Computed values

Au8GeSb2 (space group C2/m) by r²SCAN -> Ge-site field-gradient asymmetry parameter 0.99, Ge quadrupolar coupling constant C_Q (absolute value) 8.62 MHz, highest ν_NQR(Ge) 1.32 MHz, V_zz(Sb) 3.38 ×10²¹ V/m², Sb-site field-gradient asymmetry parameter 0.66